According to DFT (PBEsol), monoclinic AuBrClINa₄ (P2/m) has a bulk modulus B0 of 21 GPa.
At the MACE-MPA-0 (machine-learned potential) level, La2Au3Cu (Pmm2) shows a bulk modulus B0 of 73 GPa.
At the DFT (r2SCAN) level, tetragonal vanadium cobalt ruthenium silicide (VCoRuSi) (P4/nmm) shows a bulk modulus B0 of 255 GPa.
At the r2SCAN+rVV10 level, rhombohedral ordered ZnTe₀.₅Se₀.₅ (R3m) shows a bulk modulus B0 of 59 GPa.